We ran HSE06+SOC on hole transport in LaInGeS4 (P2_1) and found that its thermoelectric power (TEP) at 600 K with doping of 1e+18 per cubic centimetre is 615 uV/K, its thermoelectric power (TEP) at 600 K with doping of 1e+19 per cubic centimetre is 418 uV/K, its thermoelectric power (TEP) at 600 K with doping of 1e+20 per cubic centimetre is 226 uV/K and its thermoelectric power (TEP) at 600 K with doping of 1e+21 per cubic centimetre is 71 uV/K. We ran HSE06+SOC on electrons as charge carriers in SnAs4Te7 (P-3m1) and found that its thermoelectric power (TEP) at 600 K with doping of 1e+19 per cubic centimetre is -82 uV/K and its thermoelectric power (TEP) at 600 K with doping of 1e+20 per cubic centimetre is -122 uV/K. When electrons as charge carriers in PtHg4 (Im-3m) is calculated with r2SCAN+SOC (remark: The undoped crystal's own electrons and holes change the coefficient by 10 μV/K or more up to 10²¹ per cm³ at 300 K, up to 10²¹ at 600 K and up to 10²¹ at 900 K, and the second set's often at heavier doping and lower temperature too. Those values, of which some even have their sign reversed, hang on the overlap, and on giving electrons and holes the same relaxation time. HSE06 gives these bands no gap), the thermoelectric power (TEP) at 600 K with doping of 1e+18 per cubic centimetre is 32 uV/K, the thermoelectric power (TEP) at 600 K with doping of 1e+19 per cubic centimetre is 32 uV/K, the thermoelectric power (TEP) at 600 K with doping of 1e+20 per cubic centimetre is 33 uV/K and the thermoelectric power (TEP) at 600 K with doping of 1e+21 per cubic centimetre is 18 uV/K. When electrons as charge carriers in Ag2GeP2 (I-42d) is calculated with HSE06+SOC, the thermoelectric power (TEP) at 600 K with doping of 1e+18 per cubic centimetre is -92 uV/K, the thermoelectric power (TEP) at 600 K with doping of 1e+19 per cubic centimetre is -206 uV/K and the thermoelectric power (TEP) at 600 K with doping of 1e+20 per cubic centimetre is -69 uV/K. We ran HSE06+SOC on hole transport in Y4Te2SeS4 (C2/m) and found that its thermoelectric power (TEP) at 600 K with doping of 1e+18 per cubic centimetre is 694 uV/K, its thermoelectric power (TEP) at 600 K with doping of 1e+19 per cubic centimetre is 496 uV/K, its thermoelectric power (TEP) at 600 K with doping of 1e+20 per cubic centimetre is 301 uV/K and its thermoelectric power (TEP) at 600 K with doping of 1e+21 per cubic centimetre is 116 uV/K. We ran HSE06+SOC on hole transport in ThRh2 (P6_3/mmc) and found that its thermoelectric power (TEP) at 600 K with doping of 1e+18 per cubic centimetre is 9 uV/K, its thermoelectric power (TEP) at 600 K with doping of 1e+19 per cubic centimetre is 9 uV/K, its thermoelectric power (TEP) at 600 K with doping of 1e+20 per cubic centimetre is 11 uV/K and its thermoelectric power (TEP) at 600 K with doping of 1e+21 per cubic centimetre is 26 uV/K. We ran r2SCAN+SOC on hole transport in β-tellurium trioxide and found that its thermoelectric power (TEP) at 600 K with doping of 1e+18 per cubic centimetre is 824 uV/K, its thermoelectric power (TEP) at 600 K with doping of 1e+19 per cubic centimetre is 626 uV/K, its thermoelectric power (TEP) at 600 K with doping of 1e+20 per cubic centimetre is 428 uV/K and its thermoelectric power (TEP) at 600 K with doping of 1e+21 per cubic centimetre is 230 uV/K. We ran r2SCAN+SOC on hole transport in LaRh3Si2 (P6/mmm) (remark: The undoped crystal's own electrons and holes change the coefficient by 10 μV/K or more up to 10²¹ per cm³ at 300 K, up to 10²¹ at 600 K and up to 10²¹ at 900 K, and the second set's often at heavier doping and lower temperature too. Those values, of which some even have their sign reversed, hang on the overlap, and on giving electrons and holes the same relaxation time) and found that its thermoelectric power (TEP) at 600 K with doping of 1e+18 per cubic centimetre is 0 uV/K, its thermoelectric power (TEP) at 600 K with doping of 1e+19 per cubic centimetre is 0 uV/K, its thermoelectric power (TEP) at 600 K with doping of 1e+20 per cubic centimetre is 0 uV/K and its thermoelectric power (TEP) at 600 K with doping of 1e+21 per cubic centimetre is 2 uV/K. We ran HSE06+SOC on electrons as charge carriers in WMoSe4 (P-6m2) and found that its thermoelectric power (TEP) at 600 K with doping of 1e+18 per cubic centimetre is -648 uV/K, its thermoelectric power (TEP) at 600 K with doping of 1e+19 per cubic centimetre is -450 uV/K, its thermoelectric power (TEP) at 600 K with doping of 1e+20 per cubic centimetre is -264 uV/K and its thermoelectric power (TEP) at 600 K with doping of 1e+21 per cubic centimetre is -115 uV/K. We ran r2SCAN+SOC on electrons as charge carriers in sulvanite-type copper tantalum sulfide (P-43m) and found that its thermoelectric power (TEP) at 600 K with doping of 1e+18 per cubic centimetre is -719 uV/K, its thermoelectric power (TEP) at 600 K with doping of 1e+19 per cubic centimetre is -520 uV/K, its thermoelectric power (TEP) at 600 K with doping of 1e+20 per cubic centimetre is -323 uV/K and its thermoelectric power (TEP) at 600 K with doping of 1e+21 per cubic centimetre is -133 uV/K. When electrons as charge carriers in BiAlO3 (Pmc2_1) is calculated with HSE06+SOC, the thermoelectric power (TEP) at 600 K with doping of 1e+18 per cubic centimetre is -528 uV/K, the thermoelectric power (TEP) at 600 K with doping of 1e+19 per cubic centimetre is -331 uV/K, the thermoelectric power (TEP) at 600 K with doping of 1e+20 per cubic centimetre is -150 uV/K and the thermoelectric power (TEP) at 600 K with doping of 1e+21 per cubic centimetre is -42 uV/K. When electrons in BiInO3 (Pnma) is calculated with HSE06+SOC, the thermoelectric power (TEP) at 600 K with doping of 1e+18 per cubic centimetre is -673 uV/K, the thermoelectric power (TEP) at 600 K with doping of 1e+19 per cubic centimetre is -475 uV/K, the thermoelectric power (TEP) at 600 K with doping of 1e+20 per cubic centimetre is -284 uV/K and the thermoelectric power (TEP) at 600 K with doping of 1e+21 per cubic centimetre is -120 uV/K. When electrons as charge carriers in HfGe2O6 (C2/c) is calculated with HSE06+SOC, the thermoelectric power (TEP) at 600 K with doping of 1e+18 per cubic centimetre is -508 uV/K, the thermoelectric power (TEP) at 600 K with doping of 1e+19 per cubic centimetre is -312 uV/K, the thermoelectric power (TEP) at 600 K with doping of 1e+20 per cubic centimetre is -136 uV/K and the thermoelectric power (TEP) at 600 K with doping of 1e+21 per cubic centimetre is -46 uV/K. When holes in PdSnS (Pca21) is calculated with r2SCAN+SOC (remark: The undoped crystal's own electrons and holes change the coefficient by 10 μV/K or more up to 10¹⁹ per cm³ at 300 K, up to 10²⁰ at 600 K and up to 10²⁰ at 900 K, and the second set's often at heavier doping and lower temperature too. Those values, of which some even have their sign reversed, hang on the gap, and on giving electrons and holes the same relaxation time. r2SCAN usually makes a gap too narrow. HSE06 gives these bands a gap of 0.33 eV), the thermoelectric power (TEP) at 600 K with doping of 1e+18 per cubic centimetre is -72 uV/K, the thermoelectric power (TEP) at 600 K with doping of 1e+19 per cubic centimetre is 14 uV/K, the thermoelectric power (TEP) at 600 K with doping of 1e+20 per cubic centimetre is 246 uV/K and the thermoelectric power (TEP) at 600 K with doping of 1e+21 per cubic centimetre is 104 uV/K. When electrons as charge carriers in barium samarium niobate (Fm-3m) is calculated with r2SCAN+SOC, the thermoelectric power (TEP) at 600 K with doping of 1e+18 per cubic centimetre is -732 uV/K, the thermoelectric power (TEP) at 600 K with doping of 1e+19 per cubic centimetre is -534 uV/K, the thermoelectric power (TEP) at 600 K with doping of 1e+20 per cubic centimetre is -335 uV/K and the thermoelectric power (TEP) at 600 K with doping of 1e+21 per cubic centimetre is -141 uV/K. When electrons in Na2Se2 (P63/mmc) is calculated with HSE06+SOC, the thermoelectric power (TEP) at 600 K with doping of 1e+18 per cubic centimetre is -461 uV/K, the thermoelectric power (TEP) at 600 K with doping of 1e+19 per cubic centimetre is -268 uV/K and the thermoelectric power (TEP) at 600 K with doping of 1e+20 per cubic centimetre is -112 uV/K. We ran r2SCAN+SOC on hole transport in BiScTeO6 (P-31c) and found that its thermoelectric power (TEP) at 600 K with doping of 1e+18 per cubic centimetre is 532 uV/K, its thermoelectric power (TEP) at 600 K with doping of 1e+19 per cubic centimetre is 336 uV/K, its thermoelectric power (TEP) at 600 K with doping of 1e+20 per cubic centimetre is 165 uV/K and its thermoelectric power (TEP) at 600 K with doping of 1e+21 per cubic centimetre is 83 uV/K. When electrons as charge carriers in AgSn2As3 (Cc) is calculated with r2SCAN+SOC (remark: The undoped crystal's own electrons and holes change the coefficient by 10 μV/K or more up to 10¹⁹ per cm³ at 300 K, up to 10²⁰ at 600 K and up to 10²⁰ at 900 K, and the second set's often at heavier doping and lower temperature too. Those values, of which some even have their sign reversed, hang on the overlap, and on giving electrons and holes the same relaxation time. r2SCAN can close a real gap. HSE06 gives these bands a gap of 0.04 eV), the thermoelectric power (TEP) at 600 K with doping of 1e+18 per cubic centimetre is -29 uV/K, the thermoelectric power (TEP) at 600 K with doping of 1e+19 per cubic centimetre is -49 uV/K, the thermoelectric power (TEP) at 600 K with doping of 1e+20 per cubic centimetre is -117 uV/K and the thermoelectric power (TEP) at 600 K with doping of 1e+21 per cubic centimetre is -50 uV/K. We ran r2SCAN+SOC on electrons as charge carriers in Sb2Te2S (R-3m) (remark: The undoped crystal's own electrons and holes change the coefficient by 10 μV/K or more up to 10¹⁸ per cm³ at 300 K, up to 10¹⁹ at 600 K and up to 10¹⁹ at 900 K, and the second set's often at heavier doping and lower temperature too. Those values hang on the gap, and on giving electrons and holes the same relaxation time. r2SCAN usually makes a gap too narrow. HSE06 gives these bands a gap of 0.15 eV) and found that its thermoelectric power (TEP) at 600 K with doping of 1e+18 per cubic centimetre is -93 uV/K, its thermoelectric power (TEP) at 600 K with doping of 1e+19 per cubic centimetre is -177 uV/K and its thermoelectric power (TEP) at 600 K with doping of 1e+20 per cubic centimetre is -103 uV/K. When holes in C5H8LiNO4 (P1) is calculated with HSE06+SOC, the thermoelectric power (TEP) at 600 K with doping of 1e+18 per cubic centimetre is 769 uV/K, the thermoelectric power (TEP) at 600 K with doping of 1e+19 per cubic centimetre is 570 uV/K, the thermoelectric power (TEP) at 600 K with doping of 1e+20 per cubic centimetre is 371 uV/K and the thermoelectric power (TEP) at 600 K with doping of 1e+21 per cubic centimetre is 167 uV/K. When electrons as charge carriers in BiMgO3 (R3) is calculated with r2SCAN+SOC (remark: The undoped crystal's own electrons and holes change the coefficient by 10 μV/K or more up to 10¹⁸ per cm³ at 900 K, and the second set's often at heavier doping and lower temperature too. Those values hang on the gap, and on giving electrons and holes the same relaxation time. r2SCAN usually makes a gap too narrow. HSE06 gives these bands a gap of 1.97 eV), the thermoelectric power (TEP) at 600 K with doping of 1e+18 per cubic centimetre is -635 uV/K, the thermoelectric power (TEP) at 600 K with doping of 1e+19 per cubic centimetre is -437 uV/K, the thermoelectric power (TEP) at 600 K with doping of 1e+20 per cubic centimetre is -245 uV/K and the thermoelectric power (TEP) at 600 K with doping of 1e+21 per cubic centimetre is -90 uV/K. When holes in SrCaMo2O8 (I-4m2) is calculated with HSE06+SOC (remark: The holes are so heavy that they may hop rather than move in bands, which the calculation assumes), the thermoelectric power (TEP) at 600 K with doping of 1e+18 per cubic centimetre is 876 uV/K, the thermoelectric power (TEP) at 600 K with doping of 1e+19 per cubic centimetre is 678 uV/K, the thermoelectric power (TEP) at 600 K with doping of 1e+20 per cubic centimetre is 480 uV/K and the thermoelectric power (TEP) at 600 K with doping of 1e+21 per cubic centimetre is 282 uV/K. When holes in Mg3ZnO4 (Pmmm) is calculated with HSE06+SOC, the thermoelectric power (TEP) at 600 K with doping of 1e+18 per cubic centimetre is 732 uV/K, the thermoelectric power (TEP) at 600 K with doping of 1e+19 per cubic centimetre is 534 uV/K, the thermoelectric power (TEP) at 600 K with doping of 1e+20 per cubic centimetre is 339 uV/K and the thermoelectric power (TEP) at 600 K with doping of 1e+21 per cubic centimetre is 162 uV/K. We ran HSE06+SOC on electrons as charge carriers in K2ZrGe2O7 (C2/c) and found that its thermoelectric power (TEP) at 600 K with doping of 1e+18 per cubic centimetre is -491 uV/K, its thermoelectric power (TEP) at 600 K with doping of 1e+19 per cubic centimetre is -296 uV/K, its thermoelectric power (TEP) at 600 K with doping of 1e+20 per cubic centimetre is -124 uV/K and its thermoelectric power (TEP) at 600 K with doping of 1e+21 per cubic centimetre is -55 uV/K.